compound  symmetry  system  experimental value  method  remark  result
MgIrTlH6  P312  -  -  r²SCAN  -  E(VB) − E(VB−1) 0.56 eV
tetragonal RbNbO3 (rubidium niobate)  No. 99  -  -  r²SCAN  -  DOS effective mass m_d* of the conduction band 1.8 m0; CB effective density of states at 300 K 6e+19 cm⁻³; energy difference between the first and second conduction bands 2.42 eV; valence-band hole effective mass 1.6 m0; density-of-states mass m_d* for holes 4.1 m0; valence band effective density of states N_v at 300 K 2.1e+20 cm⁻³
hexagonal RuAs (ruthenium monoarsenide)  No. 194  -  -  HSE06  -  theoretical E_gap 0.00 eV
trigonal Ge2P2Te5  No. 164  -  -  rVV10  -  frequency of the lowest Γ-point optical mode (negative values denote imaginary frequencies) -113.6 cm^-1
cubic Cu3MoS4  No. 215  -  -  r²SCAN  -  optical absorption per unit volume of a small spherical particle in water between 400 and 700 nm 7.1 μm²/μm³; optical absorption per unit volume of a small spherical particle in water between 700 and 1350 nm 0.80 μm²/μm³
orthorhombic Hf3ZrBi4  No. 59  -  -  r2SCAN+rVV10  -  N_5d(E_F) of Hf in states/(eV·Hf atom) 0.72; N_4d(E_F) of Zr in states/(eV·Zr atom) 0.72; N_6s(E_F) of Bi in states/(eV·Bi atom) 0.029; N_6p(E_F) of Bi in states/(eV·Bi atom) 0.34
LaTiZnGe2  I-4m2  -  -  PET-OMat-S (machine-learned potential)  -  frequency of the lowest Γ-point optical mode (negative values denote imaginary frequencies) 97.71 cm^-1
monoclinic Ga3Al3P5As  No. 3  germanium-for-aluminum substitution (Ge_Al) (next to 1 As and 3 P), 1 in 6  -  HSE06  -  theoretical widest DOS gap near the Fermi level E_F 1.640 eV; theoretical HOMO-LUMO gap 0.000 eV
triclinic SrMo2O5(SeO3)2  No. 2  -  -  r2SCAN+rVV10  -  single-crystal elastic constant C24 -31.3 GPa; single-crystal elastic constant C25 -0.5 GPa; single-crystal elastic constant C26 20.4 GPa; single-crystal elastic constant C34 -10.7 GPa; single-crystal elastic constant C35 17.0 GPa; single-crystal elastic constant C36 10.0 GPa
Au8Zn2Sn  C2/m  -  -  r²SCAN  -  N_5d(E_F) of Au in states/(eV·Au atom) 0.082; N_3d(E_F) of Zn in states/(eV·Zn atom) 0.005; N_5s(E_F) of Sn in states/(eV·Sn atom) 0.073; N_5p(E_F) of Sn in states/(eV·Sn atom) 0.65
TmCo2Ge2  I4/mmm  -  -  r²SCAN  -  interband part of Im ε(ω) at a photon energy of 3 eV 12; interband part of Im ε(ω) at a photon energy of 5 eV 8.4
tetragonal Ba2CuTeO6  No. 139  -  -  r²SCAN  -  rms vibrational amplitude of barium along a single axis at T = 298 K 0.077 Å; rms vibrational amplitude of copper along a single axis at T = 298 K 0.077 Å; rms vibrational amplitude of tellurium along a single axis at T = 298 K 0.056 Å; rms vibrational amplitude of oxygen along a single axis at T = 298 K 0.095 Å
tetragonal CuCrTeO6  No. 102  -  -  r2SCAN+U  -  principal EFG component V_zz at the Cu site 4.88 ×10²¹ V/m²; asymmetry parameter of the electric field gradient at Cu 0.18; magnitude of the Cu quadrupole coupling constant 26.0 MHz; highest Cu NQR frequency 13.1 MHz; principal EFG component V_zz at the Cr site 0.92 ×10²¹ V/m²; asymmetry parameter of the electric field gradient at Cr 0.39
cobalt triphosphide skutterudite  -  germanium-for-phosphorus substitution (Ge_P)  -  HSE06  -  transition level ε(0/-1) measured from the VBM 0.00 eV; transition level ε(0/-1) measured down from the CBM 0.19 eV
monoclinic Sr2SiF8  No. 12  -  -  r²SCAN  elastically unstable  single-crystal elastic constant C44 14.1 GPa; single-crystal elastic constant C55 48.6 GPa; single-crystal elastic constant C66 2.8 GPa; single-crystal elastic constant C15 -9.2 GPa; single-crystal elastic constant C25 11.9 GPa; single-crystal elastic constant C35 -1.1 GPa
BaInCrF6  P3m1  -  -  r2SCAN+U  -  average Bader charge of Ba 1.76 e; average Bader charge of In 0.95 e; average Bader charge of Cr 2.03 e; average Bader charge of F -0.79 e
monoclinic Ge5P12Se5  No. 11  -  -  r2SCAN+rVV10  -  crystallographic density D_x 3.57 g/cm³; decomposition energy ΔE_d (compound minus competing phases) 80 meV/atom; cohesive energy per atom 3.51 eV per atom
trigonal CsLaMgI6  No. 149  -  -  r2SCAN+rVV10  -  principal EFG component V_zz at the I site -13.6 ×10²¹ V/m²; asymmetry parameter of the electric field gradient at I 0.67; magnitude of the I quadrupole coupling constant 226 MHz; highest I NQR frequency 63.1 MHz
Sr2In3Sn2  C2/m  -  -  r²SCAN  -  spectral width of the hyperbolic regime 0.00 eV; mean interband ε″ (800–2500 nm) 43
rhombohedral perovskite LaCuO3  -  -  -  r²SCAN  -  rms vibrational amplitude of lanthanum along a single axis at T = 0 K 0.034 Å; rms vibrational amplitude of copper along a single axis at T = 0 K 0.034 Å; rms vibrational amplitude of oxygen along a single axis at T = 0 K 0.060 Å
Fr3KPo2  P-4m2  -  -  r2SCAN+rVV10  -  cell volume per atom 60.8 A^3/atom
thortveitite-type dimanganese diphosphate (1 1 -1)  -  terminated by a half-occupied layer of O, with a half-occupied layer of O and P beneath, from the bulk band edges  -  r2SCAN+U  -  E_vac − E_CBM 3.41 eV
monoclinic C7H5O2I  No. 4  -  -  r2SCAN+rVV10  -  principal EFG component V_zz at the I site 105 ×10²¹ V/m²; asymmetry parameter of the electric field gradient at I 0.08; magnitude of the I quadrupole coupling constant 1750 MHz; highest I NQR frequency 524 MHz
orthorhombic Ni4B3  -  -  formation enthalpy -179.1 kJ/mol, or -0.2652 eV/atom (orthorhombic, 298 K)  BLYP  -  formation energy per atom -0.15 eV per atom